formula  symmetry  theory  remark  result
a-Sn0.52Ga0.29Mg0.19Ox  -  r2SCAN+rVV10  a learned potential made the glass  density 5.76 g/cm³
monoclinic barium ruthenium oxide (Ba2RuO6)  Cm  DFT-r2SCAN  -  density 5.94 g/cm³; energy above competing phases 57 meV/atom; cohesive energy 4.92 eV/atom; states at Fermi level 0.29 per eV per atom